First-principles data

- As₂BiCd₄K₄Sb (I4mm): AM05 volume of the unit cell (24 atoms) 719.0 Å³
- platinum palladium selenide (PtPdSe₄) (P2₁/c): rev-vdW-DF2 volume of the unit cell (Z = 2) 267.4 Å³
- gallium aluminum nitride (GaAl₄N₅) (Imm2): PET-MAD-S 1.6 (machine-learned potential) volume of the unit cell 212.6 Å³, number of atoms in the cell 20, volume per atom 10.63 Å³
- CuMn15Se15I (Cm): DFT-HSE06 volume of the unit cell 1663 Å³, number of formula units Z 2
- C (Fd-3m): DFT-PBE volume of the unit cell (8 atoms) 45.69 Å³
- Zr2VCrAs2 (Immm): DFT-r2SCAN volume of the unit cell (Z = 2) 202.4 Å³
- potassium palladium bromide (K₂PdBr₄) (I4/mmm): SCAN volume of the unit cell 467.4 Å³, number of atoms in the cell 14
- cesium scandium bromide (CsScBr₄) (C2/c): r2SCAN+rVV10 volume of the unit cell (24 atoms) 869.5 Å³